DFT results

With r²SCAN, we obtain for Cu8Si29Se11 (Pmm2) a unit cell volume (Z = 1) of 974.9 Å³.

With r²SCAN, we obtain for NiAs-type MgSe a unit cell volume of 82.19 Å³ and a number of formula units Z of 2.

With GGA-PBEsol, we obtain for chalcopyrite CuGaTe2 a unit cell volume (16 atoms) of 428.9 Å³ and a volume per atom of 26.80 Å³.

With HISS, we obtain for Ti2MoAl3 (P2/m) a volume of the conventional unit cell (6 atoms) of 92.82 Å³.

With PET-MAD-S 1.6 (machine-learned potential), we obtain for Zr5CN4 (R-3m) a volume of the conventional unit cell (hexagonal axes) of 370.5 Å³ and a number of atoms in the cell of 30.

Calculations on triclinic Gd3CuO6 (No. 2) with r²SCAN yield a volume of the conventional unit cell of 133.6 Å³ and a number of atoms in the cell of 10.

With SevenNet-l3i5 (machine-learned potential), we obtain for W2MoSi6 (C222) a cell volume V (Z = 2) of 245.0 Å³ and a volume per atom of 13.61 Å³.

With r²SCAN, we obtain for orthorhombic Zr3MoCN3 (No. 38) a cell volume of 188.7 Å³ and a number of formula units Z of 2.